Ca$_{2}$Cu$_{3}$Ga$_{4}$Zn (P$\bar{4}$m2), Ge replacing Ga (Ge$_{\mathrm{Ga}}$) (site 3 of 3), 1 of 16 replaced by hybrid DFT (HSE06) (remark: doubtful: the cells may differ in a second way, such as a distortion that only some of them made, so their differences needn't come from the stated change) -> substitutional energy -0.41 eV
Ge2SnTe4 (P-1), Sb substituting for Ge, 1 in 10 by SG4 (remark: doubtful: it includes the strain energy of another functional's geometry) -> substitutional energy 0.05 eV
AuCuSr$_{2}$ (P2$_{1}$/m), Hf replacing Sr (Hf$_{\mathrm{Sr}}$) (next to 3 Au and 4 Cu), 1 of 16 replaced by DFT (r2SCAN) -> substitutional energy 1.67 eV
MgPb$_{2}$S$_{4}$Sn (P$\bar{1}$), Bi replacing Mg (Bi$_{\mathrm{Mg}}$), 1 of 4 replaced by DFT (r2SCAN) (remark: doubtful) -> substitutional energy 3.06 eV
Hf2TaSSe5, Nb substituting for Ta in a sheet, 1 in 5 by hybrid DFT (HSE06) (remark: doubtful: the cells may differ in a second way, such as a distortion that only some of them made, so their differences needn't come from the stated change) -> substitutional energy -0.30 eV
BiGaHRb (P3m1), Sn replacing Bi (Sn$_{\mathrm{Bi}}$), 1 of 9 replaced by DFT (r2SCAN) (remark: doubtful) -> substitutional energy 0.87 eV
Al$_{3}$Au$_{4}$GeSr$_{2}$ (P$\bar{4}$m2), As replacing Ge (As$_{\mathrm{Ge}}$), 1 of 4 replaced by PET-MAD-S 1.6 (machine-learned potential) -> substitutional energy -0.14 eV
Al$_{2}$C$_{2}$NTi$_{5}$ (R$\bar{3}$m), Nb replacing Ti (Nb$_{\mathrm{Ti}}$) (next to 3 C), 1 of 20 replaced by vdW-DF-cx (remark: doubtful: it includes the strain energy of another functional's geometry) -> substitutional energy 0.39 eV
La$_{2}$Ni$_{4}$PtSb$_{3}$ (C222), Cd replacing Sb (Cd$_{\mathrm{Sb}}$) (5-fold site), 1 of 9 replaced by optB88-vdW (remark: doubtful: it includes the strain energy of another functional's geometry) -> substitutional energy 1.42 eV
MnPdNiAu (I-4m2), Li substituting for Ni, 1 in 8 by r2SCAN+rVV10 (remark: doubtful: it includes the strain energy of another functional's geometry) -> substitutional energy -1.10 eV
Cu$_{10}$InLa (Pmmm), Pd replacing Cu (Pd$_{\mathrm{Cu}}$) (site 3 of 5), 1 of 20 replaced by DFT (r2SCAN) -> substitutional energy -0.71 eV
SbSe (P$\bar{3}$m1), S replacing Se (S$_{\mathrm{Se}}$) (site 3 of 3), 1 of 24 replaced by DFT (LDA) (remark: doubtful: it includes the strain energy of another functional's geometry) -> substitutional energy -0.12 eV
Al$_{2}$Co$_{3}$Nb (P4/mmm), Cd replacing Al (Cd$_{\mathrm{Al}}$), 1 of 8 replaced by hybrid DFT (HSE06) (remark: doubtful: it includes the strain energy of another functional's geometry) -> substitutional energy 3.41 eV
MoNb$_{2}$TaW$_{4}$ (Pmmm), vanadium replacing Nb, 1 of 8 replaced by r2SCAN+SOC (remark: doubtful: it includes the strain energy of another functional's geometry) -> substitutional energy 0.06 eV
Ag$_{3}$K$_{2}$RbSb$_{2}$ (R$\bar{3}$m), Au replacing Ag (Au$_{\mathrm{Ag}}$), 1 of 12 replaced by DFT (r2SCAN) -> substitutional energy -0.39 eV
Se$_{4}$SnZn$_{2}$ (I$\bar{4}$2m), In replacing Sn (In$_{\mathrm{Sn}}$), 1 of 5 replaced by r2SCAN+D3(BJ)-ATM (remark: doubtful: it includes the strain energy of another functional's geometry) -> substitutional energy 0.33 eV
B2 CuPd, Na replacing Cu (Na$_{\mathrm{Cu}}$), 1 of 16 replaced by DFT (PBEsol) -> substitutional energy 0.80 eV
pyrite-type GeN2 (Pa-3), Br substituting for Ge, 1 in 8 by DFT (LDA) (remark: doubtful: it includes the strain energy of another functional's geometry) -> substitutional energy 7.32 eV
Ga$_{4}$SSe$_{2}$Te (P3m1), Sb replacing S (Sb$_{\mathrm{S}}$), 1 of 4 replaced by rev-vdW-DF2 (remark: doubtful) -> substitutional energy 1.74 eV
beta-Ga$_{2}$Se$_{3}$ (Cc), I replacing Se (I$_{\mathrm{Se}}$) (site 2 of 3), 1 of 30 replaced by r2SCAN+D3(BJ)+SOC (remark: doubtful: it includes the strain energy of another functional's geometry) -> substitutional energy 1.82 eV
Ga$_{4}$Sb$_{2}$SnTe (I$\bar{4}$2m), Se replacing Te (Se$_{\mathrm{Te}}$), 1 of 4 replaced by DFT (r2SCAN) -> substitutional energy -0.24 eV
Cu$_{4}$Si$_{3}$Sr$_{2}$Zn (C222), Ge replacing Si (Ge$_{\mathrm{Si}}$) (4-fold site), 1 of 9 replaced by DFT (r2SCAN) -> substitutional energy -0.13 eV
GeSb$_{2}$Se$_{2}$Te$_{2}$ (Cm), As replacing Te (As$_{\mathrm{Te}}$) (next to 3 Sb), 1 of 12 replaced by hybrid DFT (HSE06) (remark: doubtful: it includes the strain energy of another functional's geometry) -> substitutional energy 0.22 eV
orthorhombic O$_{3}$SrZr (Pnma), In replacing Zr (In$_{\mathrm{Zr}}$), 1 of 8 replaced by MACE-MPA-0 (machine-learned potential) -> substitutional energy 6.30 eV